First-principles data

formula	space group	method	remark	result
RaBi₂O₆ (radium bismuth oxide)	P3̄1m	DFT-r2SCAN	-	unit cell volume 164.0 Å³; number of formula units Z 1
Sr₂Ge₃O₈	C2/m	DFT-r2SCAN	-	cell volume V 328.6 Å³; number of formula units Z 2
CaAuAs (calcium gold arsenide)	F4̄3m	DFT (LDA)	-	cell volume 263.0 Å³; number of atoms in the cell 12; volume per atom 21.92 Å³
Ir-Zn-In compound IrZn₂In	Cmcm	DFT-r2SCAN	-	volume of the unit cell 281.8 Å³; number of formula units Z 4
ZrSi₄GeN₈	I4̄	DFT-r2SCAN	-	volume of the conventional unit cell 300.9 Å³; number of formula units Z 2
Te₂Cl	Fmmm	r2SCAN+D4	-	volume of the unit cell 749.5 Å³; number of formula units Z 8
SrMgCdN₂ (strontium magnesium cadmium nitride)	I4mm	DFT-HSE06	-	cell volume 173.4 Å³; number of formula units Z 2
Ca₄Ag₃AuAs₄ (calcium silver gold arsenide)	Imm2	DFT-r2SCAN	-	cell volume (24 atoms) 536.4 Å³
Cd-Pb-Bi compound CdPbBi₂	P4̄m2	PET-MAD-S 1.6 (machine-learned potential)	doubtful: it relaxed to a cell whose proportions differ from the given one's by over 8%	unit cell volume (Z = 1) 126.4 Å³
CsHf6Zr3N12	P31m	DFT-r2SCAN	-	conventional cell volume 354.9 Å³; number of formula units Z 1
Cr	Im-3m	r2SCAN+rVV10	-	conventional cell volume (2 atoms) 22.29 Å³; volume per atom 11.14 Å³
Li5In4	P-3m1	DFT-r2SCAN	-	volume of the conventional unit cell (Z = 1) 173.7 Å³
chalcopyrite CdSnAs₂	-	r2SCAN+rVV10	-	unit cell volume (16 atoms) 447.5 Å³
Sr₃ZrSn₂O₉ (strontium zirconium tin oxide)	Cmmm	PET-OMAD-S (machine-learned potential)	-	cell volume 407.9 Å³; number of atoms in the cell 30
Hf₃NbTa₄Ge₄ (hafnium niobium tantalum germanide)	Amm2	MACE-MPA-0 (machine-learned potential)	-	unit cell volume (24 atoms) 435.8 Å³; volume per atom 18.16 Å³
Pb₃Te₂Br₂	R3̄m	optB86b-vdW	-	unit cell volume (hexagonal axes) 729.1 Å³; number of atoms in the cell 21; volume per atom 34.72 Å³